First-principles data

Q: What does r2SCAN with spin–orbit coupling give for Ga(SO4)(OH) [C2/c]?
A: The r2SCAN gap with SOC is 4.97 eV.

Task: estimate the r2SCAN with spin–orbit coupling result for the zinc palladium fluoride ZnPdF4 [I-4].
Answer: r2SCAN gap with SOC 0.76 eV

Q: What does r2SCAN with spin–orbit coupling give for SrLaCuSe3 [Pnma]?
A: The r2SCAN gap with SOC is 1.35 eV.

Q: What does r2SCAN with spin–orbit coupling give for C12H17N4O6P [Pmn21]?
A: The r2SCAN gap with SOC is 2.96 eV.

Task: estimate the r2SCAN with spin–orbit coupling result for BaGe(SO4)2 [R-3m].
Answer: r2SCAN gap with SOC 4.26 eV

Task: estimate the r2SCAN with spin–orbit coupling result for the yttrium zinc sulfide Y2ZnS4 [Pnma].
Answer: r2SCAN gap with SOC 2.75 eV

Q: What does r2SCAN with spin–orbit coupling give for GeSi15 [P-1]?
A: The r2SCAN gap with SOC is 0.74 eV.

Task: estimate the r2SCAN with spin–orbit coupling result for C11H13NO3 [P21].
Answer: r2SCAN gap with SOC 3.04 eV

Q: What does r2SCAN with spin–orbit coupling give for BaSe2S [Cc]?
A: The r2SCAN gap with SOC is 1.93 eV.

Q: What does r2SCAN with spin–orbit coupling give for NaCN2H [Pbcm]?
A: The r2SCAN gap with SOC is 4.68 eV.

Q: What does r2SCAN with spin–orbit coupling give for NaAgCl4 [P21/c]?
A: The r2SCAN gap with SOC is 1.01 eV.

Task: estimate the r2SCAN with spin–orbit coupling result for Tl2YScS4 [P2/m].
Answer: r2SCAN gap with SOC 1.08 eV